Computed values

Q: What does r²SCAN+rVV10 give for Cr2GeVTe6 [R3]?
A: The mass density is 6.35 g/cc.

Task: estimate the r2SCAN result for Y2RuRh3Si4 [P-4m2].
Answer: ε_2 at 3 eV excluding the intraband (Drude) term 9.7 and ε_2 at 5 eV excluding the intraband (Drude) term 7.5

Task: estimate the BLYP result for the (010) surface of Sc2MnFeCGe2 [Cm] (9.2 Å film).
Answer: WF 3.53 eV

Q: What does PBEsol+D4 give for MgSe [P42/mnm] (ε_biax = -0.8% in the (100) plane)?
A: The min. optical phonon freq. at Γ (imag. as negative) is 22.36 cm^-1, the average high-frequency dielectric constant is 4.571 and the n_∞ (orientational average) is 2.138.
As measured, unstrained MgSe (rock salt, Fm-3m) has an electronic permittivity of 5.9 and a refractive index of 2.44 (at 589 nm).

Q: What does r²SCAN + spin-orbit coupling give for holes in Sr3BN3 [P4/mmm] (remark: The undoped crystal's own electrons and holes change the coefficient by 10 μV/K or more up to 10¹⁸ per cm³ at 900 K, and the second set's often at heavier doping and lower temperature too. Those values hang on the gap, and on giving electrons and holes the same relaxation time. r2SCAN usually makes a gap too narrow. HSE06 gives these bands a gap of 1.30 eV)?
A: The thermoelectric power (TEP) at 600 K with doping of 1e+18 per cubic centimetre is 648 μV K⁻¹, the thermoelectric power (TEP) at 600 K with doping of 1e+19 per cubic centimetre is 451 μV K⁻¹, the thermoelectric power (TEP) at 600 K with doping of 1e+20 per cubic centimetre is 256 μV K⁻¹ and the thermoelectric power (TEP) at 600 K with doping of 1e+21 per cubic centimetre is 79 μV K⁻¹.

Task: estimate the HSE06 + spin-orbit coupling result for holes in AgAsO3 [R-3].
Answer: thermoelectric power (TEP) at 600 K with doping of 1e+18 per cubic centimetre 799 μV K⁻¹, thermoelectric power (TEP) at 600 K with doping of 1e+19 per cubic centimetre 600 μV K⁻¹, thermoelectric power (TEP) at 600 K with doping of 1e+20 per cubic centimetre 402 μV K⁻¹ and thermoelectric power (TEP) at 600 K with doping of 1e+21 per cubic centimetre 206 μV K⁻¹

Q: What does r2SCAN give for LiZn4As3 [R-3m]?
A: The effective mass of electrons is 0.23 m_e.

Q: What does WC give for MgIn2Se4 [I-42m] (under biaxial strain of +1.6% in the (110) plane, other dimensions fixed) (remark: without LO-TO splitting)?
A: The maximum zone-center phonon frequency (no LO-TO splitting) is 276 cm^-1.

Task: estimate the AMSET without the carriers' screening of phonons (r²SCAN's bands fitted to HSE06's, with spin-orbit coupling) result for BiInSi2Te6 [R3] (temperature: 900, bands: hse06, carriers: electrons, doping: 19).
Answer: inverse electron lifetime due to polar phonons in the impurity-free crystal at 900 K 184.9 per ps and AMSET-predicted Seebeck coefficient α at 900 K for 10¹⁹ cm⁻³ electron doping -402 μV K⁻¹

Task: estimate the PBEsol result for Nb2ZnGa5 [Cmmm].
Answer: E_f -0.33 eV atom⁻¹

Task: estimate the PBEsol result for the (100) facet of Ba2SrCl6 [Immm] (film 10.1 angstroms in thickness).
Answer: surface energy γ 0.27 J/m2

Q: What does HSE06 give for LaAg2PuO2Te2 [P4mm]?
A: The calculated direct gap E_g^dir is 2.19 eV.